DFT results

Br3 Ru1 Y3 (P21/m) was studied in r2SCAN+rVV10, where its interband ε2 (3 eV) equals 5.8 and its interband ε2 (5 eV) equals 5.0.
Ru1 Sc3 Si3 (C2/m) was studied in DFT-r2SCAN, where its interband ε2 (3 eV) equals 14 and its interband ε2 (5 eV) equals 9.6.
Within DFT-r2SCAN, SrRh2Ga3 (Cmcm) is found to have an interband ε2 (0.5 eV) of 71, an interband ε2 (0.75 eV) of 60, an interband ε2 (1 eV) of 39, an interband ε2 (1.25 eV) of 26, an interband ε2 (1.5 eV) of 17 and an interband ε2 (2 eV) of 11.
SrCdGa3 (I-4m2) was studied in DFT-r2SCAN, where its interband ε2 (0.5 eV) equals 36, its interband ε2 (0.75 eV) equals 25, its interband ε2 (1 eV) equals 20, its interband ε2 (1.25 eV) equals 22, its interband ε2 (1.5 eV) equals 20 and its interband ε2 (2 eV) equals 34.